First-principles data

When CaZr₃N₄ [Pm3̄m] is calculated with r2SCAN meta-GGA, the net moment is 0.00 μB/formula unit.

We ran r2SCAN meta-GGA on MoSiB [Cmcm] and found that its net moment is 0.00 μB/formula unit.